Computed values

AgSeH (space group Aem2) by r2SCAN+rVV10 -> hole density of states mass 0.52 m_e, effective density of valence states at 300 K 9.4e+18 per cm³, distance to the next valence band 1.59 eV
ScPdBiSe3 (space group No. 11) by r2SCAN+rVV10 -> hole density of states mass 1.6 m_e, effective density of valence states at 300 K 4.9e+19 per cm³, distance to the next valence band 0.02 eV
TlCdVO4 (space group P21/m) by r2SCAN+rVV10 -> hole density of states mass 2.3 m_e, effective density of valence states at 300 K 8.7e+19 per cm³, distance to the next valence band 0.15 eV
PbS3 (space group P21/m) by r2SCAN+rVV10 -> hole density of states mass 0.46 m_e, effective density of valence states at 300 K 7.7e+18 per cm³, distance to the next valence band 0.83 eV
ZrInI6 (space group No. 5) by r2SCAN+rVV10 -> hole density of states mass 6.1 m_e, effective density of valence states at 300 K 3.7e+20 per cm³, distance to the next valence band of its spin 1.35 eV
NaSeO2 (space group P2/c) by r2SCAN+rVV10 -> hole density of states mass 3.4 m_e, effective density of valence states at 300 K 1.5e+20 per cm³, distance to the next valence band 0.00 eV
C12H32Er2O22 (space group No. 2) by r2SCAN+rVV10 -> hole density of states mass 7.7 m_e, effective density of valence states at 300 K 5.3e+20 per cm³, distance to the next valence band 0.01 eV
NiBSe3 (space group No. 12) by r2SCAN+rVV10 -> hole density of states mass 1.4 m_e, effective density of valence states at 300 K 4.1e+19 per cm³, distance to the next valence band 0.00 eV